First-principles data

Within DFT (r2SCAN), Sr6AgAu2N (P21/c) is found to have a Sr 4d PDOS at E$_{F}$ (states/eV/Sr atom) of 0.54, an Ag 4d PDOS at E$_{F}$ (states/eV/Ag atom) of 0.015, an Au 5d PDOS at E$_{F}$ (states/eV/Au atom) of 0.027 and a N 2p PDOS at E$_{F}$ (states/eV/N atom) of 0.20.

Within DFT (r2SCAN), Hf3Ti2Ga3 (P63/mcm) is found to have a Hf 5d PDOS at E$_{F}$ (states/eV/Hf atom) of 0.70, a Ti 3d PDOS at E$_{F}$ (states/eV/Ti atom) of 0.87, a Ga 4s PDOS at E$_{F}$ (states/eV/Ga atom) of 0.004 and a Ga 4p PDOS at E$_{F}$ (states/eV/Ga atom) of 0.12.

monoclinic Au$_{5}$Ge$_{2}$Bi$_{2}$ (C2/m) was studied in DFT (r2SCAN), where its Au 5d PDOS at E$_{F}$ (states/eV/Au atom) equals 0.083, its Ge 4s PDOS at E$_{F}$ (states/eV/Ge atom) equals 0.062, its Ge 4p PDOS at E$_{F}$ (states/eV/Ge atom) equals 0.37, its Bi 6s PDOS at E$_{F}$ (states/eV/Bi atom) equals 0.015 and its Bi 6p PDOS at E$_{F}$ (states/eV/Bi atom) equals 0.53.

cubic TiNiZn$_{2}$ (F$\bar{4}$3m) was studied in DFT (r2SCAN), where its Ti 3d PDOS at E$_{F}$ (states/eV/Ti atom) equals 1.04, its Ni 3d PDOS at E$_{F}$ (states/eV/Ni atom) equals 0.33 and its Zn 3d PDOS at E$_{F}$ (states/eV/Zn atom) equals 0.015.

Within DFT (r2SCAN), tetragonal BaHfIr (P4/nmm) is found to have a Ba 5d PDOS at E$_{F}$ (states/eV/Ba atom) of 0.80, a Hf 5d PDOS at E$_{F}$ (states/eV/Hf atom) of 0.90 and an Ir 5d PDOS at E$_{F}$ (states/eV/Ir atom) of 0.18.

Sc2Rh3Sn (P-3m1) was studied in DFT (r2SCAN), where its Sc 3d PDOS at E$_{F}$ (states/eV/Sc atom) equals 0.36, its Rh 4d PDOS at E$_{F}$ (states/eV/Rh atom) equals 0.82, its Sn 5s PDOS at E$_{F}$ (states/eV/Sn atom) equals 0.024 and its Sn 5p PDOS at E$_{F}$ (states/eV/Sn atom) equals 0.56.

Within DFT (r2SCAN), La3Pd4Al2 (C2/m) is found to have a La 5d PDOS at E$_{F}$ (states/eV/La atom) of 0.86, a La 4f PDOS at E$_{F}$ (states/eV/La atom) of 0.084, a Pd 4d PDOS at E$_{F}$ (states/eV/Pd atom) of 0.21 and an Al 3p PDOS at E$_{F}$ (states/eV/Al atom) of 0.65.

trigonal YMgPt$_{2}$Ga$_{2}$ (P$\bar{3}$m1) was studied in DFT (r2SCAN), where its Y 4d PDOS at E$_{F}$ (states/eV/Y atom) equals 0.61, its Pt 5d PDOS at E$_{F}$ (states/eV/Pt atom) equals 0.25, its Ga 4s PDOS at E$_{F}$ (states/eV/Ga atom) equals 0.050 and its Ga 4p PDOS at E$_{F}$ (states/eV/Ga atom) equals 0.56.

Within DFT (r2SCAN), tetragonal LaNiAs$_{2}$ (I$\bar{4}$m2) is found to have a La 5d PDOS at E$_{F}$ (states/eV/La atom) of 0.37, a La 4f PDOS at E$_{F}$ (states/eV/La atom) of 0.082, a Ni 3d PDOS at E$_{F}$ (states/eV/Ni atom) of 0.46, an As 4s PDOS at E$_{F}$ (states/eV/As atom) of 0.015 and an As 4p PDOS at E$_{F}$ (states/eV/As atom) of 0.31.

Within DFT (r2SCAN), Sc2Mg2Ag2AuIn (P-4m2) is found to have a Sc 3d PDOS at E$_{F}$ (states/eV/Sc atom) of 1.03, an Ag 4d PDOS at E$_{F}$ (states/eV/Ag atom) of 0.060, an Au 5d PDOS at E$_{F}$ (states/eV/Au atom) of 0.076, an In 5s PDOS at E$_{F}$ (states/eV/In atom) of 0.022 and an In 5p PDOS at E$_{F}$ (states/eV/In atom) of 0.38.

Within DFT (r2SCAN), monoclinic Mg$_{4}$Pd$_{4}$Si$_{3}$ (C2/c) is found to have a Pd 4d PDOS at E$_{F}$ (states/eV/Pd atom) of 0.13 and a Si 3p PDOS at E$_{F}$ (states/eV/Si atom) of 0.33.

Within DFT (r2SCAN), Sr3PtIn (C2/m) is found to have a Sr 4d PDOS at E$_{F}$ (states/eV/Sr atom) of 0.42, a Pt 5d PDOS at E$_{F}$ (states/eV/Pt atom) of 0.065, an In 5s PDOS at E$_{F}$ (states/eV/In atom) of 0.038 and an In 5p PDOS at E$_{F}$ (states/eV/In atom) of 0.76.

Within DFT (r2SCAN), orthorhombic HfZrNb$_{2}$ (Cmm2) is found to have a Hf 5d PDOS at E$_{F}$ (states/eV/Hf atom) of 1.28, a Zr 4d PDOS at E$_{F}$ (states/eV/Zr atom) of 1.26 and a Nb 4d PDOS at E$_{F}$ (states/eV/Nb atom) of 1.10.

Within DFT (r2SCAN), hexagonal CaPdP (P$\bar{6}$m2) is found to have a Ca 3d PDOS at E$_{F}$ (states/eV/Ca atom) of 0.22, a Pd 4d PDOS at E$_{F}$ (states/eV/Pd atom) of 0.42 and a P 3p PDOS at E$_{F}$ (states/eV/P atom) of 0.67.

Within DFT (r2SCAN), rhombohedral La$_{12}$ZrCo$_{7}$ (R$\bar{3}$) is found to have a La 5d PDOS at E$_{F}$ (states/eV/La atom) of 0.95, a La 4f PDOS at E$_{F}$ (states/eV/La atom) of 0.096, a Zr 4d PDOS at E$_{F}$ (states/eV/Zr atom) of 0.96 and a Co 3d PDOS at E$_{F}$ (states/eV/Co atom) of 0.45.

Within DFT (r2SCAN), Sr4Hf3IrO12 (P-1) is found to have a Sr 4d PDOS at E$_{F}$ (states/eV/Sr atom) of 0.009, a Hf 5d PDOS at E$_{F}$ (states/eV/Hf atom) of 0.025, an Ir 5d PDOS at E$_{F}$ (states/eV/Ir atom) of 1.00 and an O 2p PDOS at E$_{F}$ (states/eV/O atom) of 0.049.

orthorhombic CrCoB$_{3}$ (Cmcm) was studied in DFT (r2SCAN), where its Cr 3d PDOS at E$_{F}$ (states/eV/Cr atom) equals 0.87, its Co 3d PDOS at E$_{F}$ (states/eV/Co atom) equals 0.60 and its B 2p PDOS at E$_{F}$ (states/eV/B atom) equals 0.088.

tetragonal Ba$_{4}$AgZn (P4/mmm) was studied in r2SCAN+rVV10, where its Ba 5d PDOS at E$_{F}$ (states/eV/Ba atom) equals 1.04, its Ag 4d PDOS at E$_{F}$ (states/eV/Ag atom) equals 0.041 and its Zn 3d PDOS at E$_{F}$ (states/eV/Zn atom) equals 0.007.

hexagonal MgCuBi (P6$_{3}$mc) was studied in DFT (r2SCAN), where its Cu 3d PDOS at E$_{F}$ (states/eV/Cu atom) equals 0.056, its Bi 6s PDOS at E$_{F}$ (states/eV/Bi atom) equals 0.020 and its Bi 6p PDOS at E$_{F}$ (states/eV/Bi atom) equals 0.19.

Within r2SCAN+rVV10, triclinic Ag$_{2}$Te$_{2}$Se (P$\bar{1}$) is found to have an Ag 4d PDOS at E$_{F}$ (states/eV/Ag atom) of 0.042, a Te 5s PDOS at E$_{F}$ (states/eV/Te atom) of 0.004, a Te 5p PDOS at E$_{F}$ (states/eV/Te atom) of 0.25 and a Se 4p PDOS at E$_{F}$ (states/eV/Se atom) of 0.16.

tetragonal CrMn$_{2}$Ni$_{9}$ (P4/mmm) was studied in DFT (r2SCAN), where its Cr 3d PDOS at E$_{F}$ (states/eV/Cr atom) equals 1.14, its Mn 3d PDOS at E$_{F}$ (states/eV/Mn atom) equals 0.14 and its Ni 3d PDOS at E$_{F}$ (states/eV/Ni atom) equals 0.50.

Within DFT (r2SCAN), tetragonal SrLaAuZn (P4mm) is found to have a Sr 4d PDOS at E$_{F}$ (states/eV/Sr atom) of 0.69, a La 5d PDOS at E$_{F}$ (states/eV/La atom) of 0.88, a La 4f PDOS at E$_{F}$ (states/eV/La atom) of 0.12, an Au 5d PDOS at E$_{F}$ (states/eV/Au atom) of 0.060 and a Zn 3d PDOS at E$_{F}$ (states/eV/Zn atom) of 0.009.

tetragonal LaAl$_{12}$ (I4/mmm) was studied in DFT (r2SCAN), where its La 5d PDOS at E$_{F}$ (states/eV/La atom) equals 0.69, its La 4f PDOS at E$_{F}$ (states/eV/La atom) equals 0.14 and its Al 3p PDOS at E$_{F}$ (states/eV/Al atom) equals 0.25.

tetragonal Ba$_{2}$Zn$_{3}$Al$_{4}$Si (P$\bar{4}$m2) was studied in DFT (r2SCAN), where its Ba 5d PDOS at E$_{F}$ (states/eV/Ba atom) equals 0.44, its Zn 3d PDOS at E$_{F}$ (states/eV/Zn atom) equals 0.010, its Al 3p PDOS at E$_{F}$ (states/eV/Al atom) equals 0.37 and its Si 3p PDOS at E$_{F}$ (states/eV/Si atom) equals 0.15.

Within DFT (r2SCAN), tetragonal Sc$_{4}$TiAu$_{5}$ (P4/mmm) is found to have a Sc 3d PDOS at E$_{F}$ (states/eV/Sc atom) of 0.72, a Ti 3d PDOS at E$_{F}$ (states/eV/Ti atom) of 1.08 and an Au 5d PDOS at E$_{F}$ (states/eV/Au atom) of 0.093.

Within DFT (r2SCAN), orthorhombic Ba$_{5}$Zn$_{6}$ (Cmmm) is found to have a Ba 5d PDOS at E$_{F}$ (states/eV/Ba atom) of 1.34 and a Zn 3d PDOS at E$_{F}$ (states/eV/Zn atom) of 0.007.

Within DFT (r2SCAN), orthorhombic YPtGe$_{2}$ (Cmcm) is found to have an Y 4d PDOS at E$_{F}$ (states/eV/Y atom) of 0.38, a Pt 5d PDOS at E$_{F}$ (states/eV/Pt atom) of 0.20, a Ge 4s PDOS at E$_{F}$ (states/eV/Ge atom) of 0.048 and a Ge 4p PDOS at E$_{F}$ (states/eV/Ge atom) of 0.20.

Within r2SCAN+rVV10, Ba2Cd3Bi4 (Cmce) is found to have a Ba 5d PDOS at E$_{F}$ (states/eV/Ba atom) of 0.17, a Cd 4d PDOS at E$_{F}$ (states/eV/Cd atom) of 0.011, a Bi 6s PDOS at E$_{F}$ (states/eV/Bi atom) of 0.014 and a Bi 6p PDOS at E$_{F}$ (states/eV/Bi atom) of 0.56.

orthorhombic Y$_{4}$GaSiN (Cmcm) was studied in DFT (r2SCAN), where its Y 4d PDOS at E$_{F}$ (states/eV/Y atom) equals 0.16, its Ga 4s PDOS at E$_{F}$ (states/eV/Ga atom) equals 0.005, its Ga 4p PDOS at E$_{F}$ (states/eV/Ga atom) equals 0.12, its Si 3p PDOS at E$_{F}$ (states/eV/Si atom) equals 0.037 and its N 2p PDOS at E$_{F}$ (states/eV/N atom) equals 0.012.

tetragonal TiAlSb (I4/mmm) was studied in DFT (r2SCAN), where its Ti 3d PDOS at E$_{F}$ (states/eV/Ti atom) equals 0.59, its Al 3p PDOS at E$_{F}$ (states/eV/Al atom) equals 0.095, its Sb 5s PDOS at E$_{F}$ (states/eV/Sb atom) equals 0.028 and its Sb 5p PDOS at E$_{F}$ (states/eV/Sb atom) equals 0.14.

orthorhombic TbCoC$_{2}$ (Amm2) was studied in DFT (r2SCAN), where its Tb 5d PDOS at E$_{F}$ (states/eV/Tb atom) equals 0.24, its Co 3d PDOS at E$_{F}$ (states/eV/Co atom) equals 0.77 and its C 2p PDOS at E$_{F}$ (states/eV/C atom) equals 0.12.

tetragonal LaBi$_{3}$ (I4/mmm) was studied in r2SCAN+rVV10, where its La 5d PDOS at E$_{F}$ (states/eV/La atom) equals 0.44, its La 4f PDOS at E$_{F}$ (states/eV/La atom) equals 0.19, its Bi 6s PDOS at E$_{F}$ (states/eV/Bi atom) equals 0.036 and its Bi 6p PDOS at E$_{F}$ (states/eV/Bi atom) equals 0.58.